Formula & Space group & System & Functional & Lattice thermal conductivity [W/(m K)] & Isotopically pure lattice thermal conductivity [W/(m K)] & Lattice thermal conductivity in 100 nm grains [W/(m K)] & Lattice thermal diffusivity [mm²/s] & Isochoric heat capacity [MJ/(m³ K)] & Heat capacity weighted anharmonic linewidth percent of frequency \\
\hline
HoBi$_{2}$O$_{4}$Br & P4/mmm & at 300 kelvin & DFT (r2SCAN) & 6.8 & 6.8 & 4.8 & 3.3 & 2.05 & 2.7 \\